Simulation summary

At the r2SCAN+rVV10 level, Mg2Al2Te2Se3 in P-3m1 shows a hole mass (in the ab plane) of 1.2 m_e.

At the r2SCAN+U level, Fe13O15 in P-1 shows a hole mass (at 12° from a) of 28 m_e.

At the DFT (r2SCAN) level, RaCu2S2 in I4/mmm shows a hole mass (in the ab plane) of 0.96 m_e and a hole mass (along c) of 6.3 m_e.

At the DFT (r2SCAN) level, RbKZnPb in Amm2 shows a hole mass (along b) of 0.66 m_e, a hole mass (along a) of 0.87 m_e and a hole mass (along c) of 2.8 m_e.

According to r2SCAN+U, U(PO4)Cl in Cmcm has a hole mass (along a) of 5.2 m_e, a hole mass (along c) of 7.8 m_e and a hole mass (along b) of 11 m_e.

According to r2SCAN+rVV10, Rb6PbBr8 in R-3 has a hole mass (in the ab plane) of 12 m_e and a hole mass (along c) of 47 m_e.

According to r2SCAN+rVV10, BaSrCdAsP in Cmc21 has a hole mass (along a) of 0.30 m_e, a hole mass (along b) of 0.63 m_e and a hole mass (along c) of 1.0 m_e.

According to r2SCAN+rVV10, Pd(BF4)F in C2/c has a hole mass (at 2° from c) of 8.0 m_e.